DFT results

Li8TiO6 (space group P63cm); LDA; conventional cell volume: 268.8 Å³; number of formula units Z: 2
Ba4SeS2Te (space group Pmmm); optB88-vdW; volume of the conventional unit cell (8 atoms): 297.7 Å³
GeSiO4 (space group C2); PBE; unit cell volume (24 atoms): 384.1 Å³
copper sulfide Cu5S (space group C2/m); WC; unit cell volume: 143.5 Å³; number of formula units Z: 2
BiAuOS (space group Cmme); r2SCAN; cell volume V (Z = 4): 295.3 Å³
Ta3V2Mo3 intermetallic (space group Immm); r2SCAN; conventional cell volume (Z = 2): 254.1 Å³; volume per atom: 15.88 Å³
SrAgAl3Ga3 intermetallic (space group P4mm); HSE06; conventional cell volume (8 atoms): 164.7 Å³; volume per atom: 20.59 Å³
GeSnO4 (space group C2); SevenNet-l3i5 (machine-learned potential); unit cell volume (24 atoms): 505.0 Å³
gadolinium zirconium antimonide GdZrSb (space group I4/mmm); r2SCAN; conventional cell volume (Z = 4): 310.7 Å³; volume per atom: 25.89 Å³
indium gallium sulfide InGa2S3 (space group C2/c); r2SCAN+rVV10; cell volume V: 1111 Å³; number of atoms in the cell: 48; volume per atom: 23.15 Å³
Pt6FeCo5 (space group Immm); MACE-MPA-0 (machine-learned potential); cell volume V (Z = 2): 334.8 Å³
BeH2B2O5 (space group P1); r2SCAN0; unit-cell volume (10 atoms): 89.00 Å³; volume per atom: 8.900 Å³